Computed values

Tl<sub>3</sub>NdAc<sub>2</sub>Te<sub>6</sub> [C2/m] / r2SCAN+rVV10 / Nd–Te nearest-neighbor distance: 3.20 Å / Ac–Te nearest-neighbor distance: 3.32 Å / Tl–Te nearest-neighbor distance: 3.45 Å
C<sub>16</sub>H<sub>10</sub>Se<sub>4</sub> [P2<sub>1</sub>/c] / r2SCAN+rVV10 / C–H nearest-neighbor distance: 1.08 Å / shortest C–C distance: 1.35 Å / C–Se nearest-neighbor distance: 1.91 Å